Calculated properties

According to r2SCAN+rVV10, SrSn₂As₂ (0001)/polar orthorhombic ZrO₂ (100) has a closest atomic contact across the interface of 2.98 Å and an interface dipole of -0.577 eV. At the r2SCAN meta-GGA level, Sr₇Ge₆ (space group #62) shows a mean atoms-in-molecules (AIM) charge on Sr of 1.32 e and a mean atoms-in-molecules (AIM) charge on Ge of -1.53 e.